* orthorhombic CrNi14Ir in Amm2: r²SCAN formation energy relative to the convex hull 57 meV per atom, E_coh 4.71 eV per atom, electronic density of states at the Fermi level N(E_F) 1.10 per eV per atom, bare Sommerfeld coefficient 41.4 mJ/(mol K²), D_calc 10.08 g cm⁻³, SOC-corrected formation energy 0.024 eV per atom
* monoclinic CrNpOSe2 in C2/m: r²SCAN formation energy relative to the convex hull 0.0 meV per atom, E_coh 5.14 eV per atom, electronic density of states at the Fermi level N(E_F) 0.24 per eV per atom, bare Sommerfeld coefficient 2.80 mJ/(mol K²), D_calc 8.35 g cm⁻³, SOC-corrected formation energy -1.952 eV per atom
* trigonal Hf2VSe4Te2 in P3m1, same cell size and shape as Mo2VSe4Te2: PBEsol+DMFT electronic heat capacity coefficient 33.129 mJ/(mol K²)
* monoclinic Ag2CdSiTeSe3 in Cm: r²SCAN+rVV10 heat capacity C_v at 50 K 89.6 J/(mol K), heat capacity C_v at 100 K 141.6 J/(mol K), heat capacity C_v at 200 K 177.6 J/(mol K), heat capacity C_v at 298 K 188.8 J/(mol K), heat capacity C_v at 600 K 196.8 J/(mol K), heat capacity C_v at 1000 K 198.4 J/(mol K)
* Rh5PtIn6 in Cmmm: r²SCAN formation energy relative to the convex hull 21 meV per atom, E_coh 4.45 eV per atom, electronic density of states at the Fermi level N(E_F) 0.29 per eV per atom, bare Sommerfeld coefficient 8.2 mJ/(mol K²), D_calc 11.63 g cm⁻³, SOC-corrected formation energy -0.506 eV per atom
* suzukiite (BaVSi2O7): r²SCAN+U vibrational entropy S_vib at T = 50 K 12 J/(mol K), vibrational entropy S_vib at T = 100 K 48 J/(mol K), vibrational entropy S_vib at T = 200 K 125 J/(mol K), vibrational entropy S_vib at T = 298 K 191 J/(mol K), vibrational entropy S_vib at T = 600 K 342 J/(mol K), vibrational entropy S_vib at T = 1000 K 471 J/(mol K)
* hcp Pd in P63/mmc: r²SCAN formation energy relative to the convex hull 33 meV per atom, E_coh 4.07 eV per atom, electronic density of states at the Fermi level N(E_F) 1.37 per eV per atom, bare Sommerfeld coefficient 3.23 mJ/(mol K²), D_calc 11.75 g cm⁻³; vs experiment: Pd (Fm-3m): cohesive energy = 91 kcal/mol (heat of atomisation), Sommerfeld coefficient = 9.4 mJ/(mol K²), density = 12 g/cm³ (near STP)
* monoclinic Ba3Zn2In3 in C2/m: r²SCAN formation energy relative to the convex hull 67 meV per atom, E_coh 2.46 eV per atom, electronic density of states at the Fermi level N(E_F) 0.51 per eV per atom, bare Sommerfeld coefficient 9.68 mJ/(mol K²), D_calc 5.52 g cm⁻³
* Zr3NbGa2C2 in P3m1: PBEsol+DMFT electronic heat capacity coefficient 7.136 mJ/(mol K²)
* CaAgP in P-62m: r²SCAN vibrational entropy S_vib at T = 50 K 12.0 J/(mol K), vibrational entropy S_vib at T = 100 K 36.0 J/(mol K), vibrational entropy S_vib at T = 200 K 75.9 J/(mol K), vibrational entropy S_vib at T = 298 K 102.9 J/(mol K), vibrational entropy S_vib at T = 600 K 153.6 J/(mol K), vibrational entropy S_vib at T = 1000 K 191.4 J/(mol K)
* Pd2Ni in I4/mmm: PBEsol+DMFT electronic heat capacity coefficient 32.64 mJ/(mol K²)
* cubic TaNi in Pm-3m: PBEsol+DMFT electronic heat capacity coefficient 7.322 mJ/(mol K²)
* tetragonal Sr2PtZn4Ga3 in P-4m2: r²SCAN formation energy relative to the convex hull 65 meV per atom, E_coh 2.83 eV per atom, electronic density of states at the Fermi level N(E_F) 0.35 per eV per atom, bare Sommerfeld coefficient 8.3 mJ/(mol K²), D_calc 7.00 g cm⁻³, SOC-corrected formation energy -0.458 eV per atom
* monoclinic MgNb4Se8 in C2/m: r²SCAN formation energy relative to the convex hull 58 meV per atom, E_coh 4.72 eV per atom, electronic density of states at the Fermi level N(E_F) 0.04 per eV per atom, bare Sommerfeld coefficient 1.2 mJ/(mol K²), D_calc 5.88 g cm⁻³
* rhombohedral Sr2NF in R-3m: PET-OMAD-S (machine-learned potential) lowest ω_opt(Γ) (< 0 if imaginary) 105.1 cm-1, average linear CTE at 300 K 30.77 ×10⁻⁶ K⁻¹, linear thermal expansion coefficient perpendicular to the c axis at 300 K 24.95 ×10⁻⁶ K⁻¹, linear thermal expansion coefficient parallel to the c axis at 300 K 42.42 ×10⁻⁶ K⁻¹, macroscopic Grüneisen parameter at 300 K 2.410, constant-pressure heat capacity at 300 K 97.64 J/(mol K)
* orthorhombic Ca3ZnO in Imma: r²SCAN, harmonic, at constant volume harmonic phonon specific heat C_ph at 298 K using the r2SCAN functional 116.0 J/(mol K)
* orthorhombic NbRu2Zn in Immm: PBEsol+DMFT electronic heat capacity coefficient 9.544 mJ/(mol K²)
* FeGe2 in I4/mcm: r²SCAN formation energy relative to the convex hull 130 meV per atom, E_coh 4.05 eV per atom, electronic density of states at the Fermi level N(E_F) 0.15 per eV per atom, bare Sommerfeld coefficient 1.05 mJ/(mol K²), D_calc 7.77 g cm⁻³; vs experiment: density = 7.7 g/cm³ (tetragonal)
* Np2TcIr3P4 in P-4m2: r²SCAN formation energy relative to the convex hull 0.0 meV per atom, E_coh 6.03 eV per atom, electronic density of states at the Fermi level N(E_F) 0.35 per eV per atom, bare Sommerfeld coefficient 8.3 mJ/(mol K²), D_calc 12.86 g cm⁻³, SOC-corrected formation energy -1.006 eV per atom
* orthorhombic La3RhSn2 in Pnma: r²SCAN formation energy relative to the convex hull 0.0 meV per atom, E_coh 4.88 eV per atom, electronic density of states at the Fermi level N(E_F) 0.14 per eV per atom, bare Sommerfeld coefficient 1.98 mJ/(mol K²), D_calc 6.97 g cm⁻³, SOC-corrected formation energy -0.927 eV per atom
* tetragonal Mo2IrSi3 in P4/mmm, (110) biaxial strain, ε = +1%: PBEsol+DMFT electronic heat capacity coefficient 10.296 mJ/(mol K²)
* orthorhombic TiFe2Pt3 in Pmmm: r²SCAN formation energy relative to the convex hull 30 meV per atom, E_coh 5.78 eV per atom, electronic density of states at the Fermi level N(E_F) 0.47 per eV per atom, bare Sommerfeld coefficient 6.60 mJ/(mol K²), D_calc 14.38 g cm⁻³, SOC-corrected formation energy -0.590 eV per atom
* tetragonal Sr2Cu3AuAl4 in P-4m2: r²SCAN formation energy relative to the convex hull 108 meV per atom, E_coh 3.64 eV per atom, electronic density of states at the Fermi level N(E_F) 0.45 per eV per atom, bare Sommerfeld coefficient 10.7 mJ/(mol K²), D_calc 5.65 g cm⁻³, SOC-corrected formation energy -0.342 eV per atom
* hexagonal NbMnAs in P-62m: r²SCAN formation energy relative to the convex hull 9 meV per atom, E_coh 4.70 eV per atom, electronic density of states at the Fermi level N(E_F) 0.47 per eV per atom, bare Sommerfeld coefficient 3.33 mJ/(mol K²), D_calc 8.14 g cm⁻³